Computed values

YNi2Zn10 (Fmmm)
functional: r²SCAN
real part of the relative permittivity at 633 nm: -7.1
imaginary part of the dielectric function at 633 nm: 22

tetragonal ZrPt6Al (P4/mmm)
functional: r²SCAN
theoretical energy gap: 0.0 eV

monoclinic LaAu(CO3)2 (C2/c)
functional: r²SCAN
conduction-band effective mass at 18° from [101]: 0.74 m_e
effective electron mass in the b direction: 2.0 m_e
conduction-band effective mass at 3° from [10−1]: 2.4 m_e

zinc-blende Ge0.5Si0.5
functional: r²SCAN+rVV10
(001) surface energy (lowest-energy termination): 1.30 J m⁻²
Φ_(001) (most stable termination): 4.86 eV

tetragonal La4Cu3O4S4 (I-42m)
functional: r²SCAN
ρλ product along the least favorable axis: 123 ×10⁻¹⁶ Ω m²

orthorhombic CaCu6Al6 (Immm)
functional: r²SCAN
elastic stiffness C11: 217 GPa
elastic stiffness C12: 51.1 GPa
elastic stiffness C13: 65.5 GPa
elastic stiffness C22: 257 GPa
elastic stiffness C23: 37.2 GPa
elastic stiffness C33: 238 GPa

Li2Cu (P4/mmm), on the lattice of Ag2Cu
functional: PBEsol
DOS within ~0.2 eV of EF: 0.385 states/eV per atom
unscreened plasma energy averaged over polarisation directions: 6.450 eV
intraband plasma energy for polarisation parallel to the basal plane: 6.889 eV
c-axis Drude plasma frequency: 5.469 eV
mean ρ0 × λ over crystal directions: 9.968 10⁻¹⁶ Ω m²
ab-plane ρ × λ: 8.838 10⁻¹⁶ Ω m²

C6H5Ag2BrO5S (P21/c)
functional: r²SCAN+rVV10
energy above the hull (EAH): 287 meV per atom
atomization energy per atom: 4.58 eV atom⁻¹
theoretical density: 3.40 g cm⁻³

non-crystalline Si0.59C0.07H0.34 (ρ = 2.000 g/cm³)
functional: r²SCAN+rVV10
remark: a learned potential made the glass; the alloy has partly unmixed
pressure P: 2.0 GPa

La4Ge3S12 (R3c), (10-10) surface, ending in Ge over LaS, from the bulk band edges
functional: r²SCAN
surface electron affinity χ: 3.1 eV

tetragonal PdCu2Zn (I-4m2)
functional: r²SCAN
average volume of palladium atoms by Bader partitioning: 16.3 Å³
average volume of copper atoms by Bader partitioning: 11.8 Å³
average volume of zinc atoms by Bader partitioning: 11.4 Å³

tetragonal Rb2NbOF5 (I4mm)
functional: r²SCAN
electron effective mass mn* (density of states): 16 m_e
conduction-band effective DOS at 300 K: 1.5e+21 cm⁻³
spacing of the two lowest CBs: 0.84 eV
density-of-states mass md* for holes: 38 m_e
effective valence band density of states (300 K): 5.9e+21 cm⁻³
energy spacing of the two uppermost valence bands: 0.13 eV